CaPbSe2 (R-3m); HSE06 hybrid DFT; theoretical band gap Eg 1.99 eV
scandium molybdenum silicide Sc2Mo3Si4 (Pnma); r2SCAN meta-GGA; theoretical band gap Eg 0.00 eV
lutetium copper oxide LuCuO2 (R-3m), -2.4% uniaxial strain along [1-100]; HSE06 hybrid DFT; theoretical band gap Eg 3.80 eV
Cs2KTa(O2)4 (I-42m); DD-r2SCANH with spin-orbit coupling; theoretical band gap Eg 7.90 eV
KSb2Se4 (P-1); r2SCAN+rVV10; theoretical band gap Eg 1.24 eV
La(CN2)F (Cmcm); HSE06 hybrid DFT; theoretical band gap Eg 3.89 eV
zirconium molybdenum oxide ZrMo2O8 (C2/m); HSE06 hybrid DFT; theoretical band gap Eg 4.28 eV
high-temperature clinoenstatite (MgSiO3) (C2/c); HSE06 hybrid DFT; theoretical band gap Eg 6.58 eV; vs experiment: MgSiO3 (enstatite, Pbca): band gap 8.8 eV (300 K, normal-incidence specular reflectance)